r2SCAN shifted to the HSE06 gap gives La2YSbO7 in Imma a long-wavelength index of refraction of 1.95, an ε$_{∞}$ of 3.81, a refractive index at 589 nm of 1.98, a long-wavelength birefringence of 0.012, a birefringence at a wavelength of 589 nm of 0.013 and a V$_{d}$ of 41.
r²SCAN gives Hf$_{4}$AlC$_{2}$ in Cmcm, No. 63 an average Bader volume per Hf atom of 14.7 Å3, an average Bader volume per Al atom of 23.4 Å3 and an average Bader volume per C atom of 14.7 Å3.
r²SCAN predicts that a (110) slab of RhPt$_{3}$ in P4/mmm, No. 123 (slab thickness = 5.8 Å) has an E$_{vac}$ − E$_{F}$ of 5.57 eV.
LDA gives CaGeCl$_{4}$ in C2/m, No. 12 (constrained to the CaSnCl$_{4}$ lattice) a hole effective mass (harmonic mean over directions) of 1.290 m0.
vdW-DF3-opt1 gives Ta3VW4 in P4/mmm a mean density of states in a window of roughly ±0.2 eV centred on E$_{F}$ of 0.717 states/eV per atom.
r²SCAN predicts that Sr$_{2}$Cu$_{7}$ in R$\bar{3}$m, No. 166 has an unscreened Drude plasma energy of 3.47 eV, a minimum Drude plasma frequency over polarization directions of 3.32 eV, an energy of the lowest-lying plasmon of 7.30 eV, a −ε′/ε″ (633 nm) of 1.1, a solar absorptance of an opaque sample of 29 % and a daylight transmittance of a 10 nm film of 40 %.
HSE06 predicts that LiAgPa2O6 in R3 has a theoretical band gap E$_{g}$ of 4.21 eV.
r2SCAN+rVV10 predicts that C$_{12}$H$_{12}$BF$_{2}$N$_{3}$O in P$\bar{1}$, No. 2 has a V$_{zz}$ at the B nucleus of 0.24 ×10²¹ V/m², a η$_{Q}$(B) of 0.28, an absolute value of the nuclear quadrupole coupling constant of boron of 0.237 MHz, a highest B NQR frequency of 0.120 MHz, a V$_{zz}$ at the O nucleus of 12.3 ×10²¹ V/m² and a η$_{Q}$(O) of 0.31.
r²SCAN gives Li4ZrS4 in C2/m an energy above the hull (EAH) of 39 meV per atom, an E$_{coh}$ per atom of 4.27 eV/atom and a density of 2.37 g/cm^3.
r²SCAN predicts that Y$_{4}$InC$_{2}$S in P$\bar{6}$m2, No. 187 has a closest Y–C contact distance of 2.50 Å, a closest Y–S contact distance of 2.84 Å and a closest Y–In contact distance of 3.44 Å.
r²SCAN gives Mg$_{2}$NiLi in Fm$\bar{3}$m, No. 225 a density of 3.017 g/cm^3, a nearest-neighbor distance averaged over all atoms of 2.733 Å, a lattice parameter along the a axis of 6.312 Å and a ⟨d⟩ from the Li site to its 8 NNs of 2.733 Å.
OFR2 gives SrNiAuAg in R3m a mean atomic volume of 22.1 A^3/atom.
r²SCAN predicts that Mo$_{3}$Be$_{4}$B$_{4}$ in I4/mmm, No. 139 has a mean atomic volume of 8.9 A^3/atom.
r2SCAN+rVV10 predicts that C$_{19}$H$_{13}$IN$_{2}$O$_{2}$ in P2$_{1}$, No. 4 has a 2p orbital population per C atom (occupied states) of 2.7, a DOS-weighted average of E − E$_{VBM}$ over occupied C 2p states of -5.03 eV, a 1s orbital population per H atom (occupied states) of 0.7, a DOS-weighted average of E − E$_{VBM}$ over occupied H 1s states of -5.65 eV, a 2p orbital population per O atom (occupied states) of 4.6 and a DOS-weighted average of E − E$_{VBM}$ over occupied O 2p states of -3.81 eV.
r²SCAN gives MgTi$_{2}$B$_{6}$ in P6/mmm, No. 191 a density of 3.85 g/cm^3, an energy relative to competing phases of 10 meV per atom, an E$_{coh}$ per atom of 6.14 eV/atom and an electronic density of states at the Fermi level N(E$_{F}$) of 0.09 per eV per atom.
r2SCAN+rVV10 gives PbPaCl$_{6}$ in C2/m, No. 12 a depth of the other spin channel's band edge below the valence band maximum of 2.53 eV and an absolute difference between majority- and minority-spin CBM energies of 0.39 eV.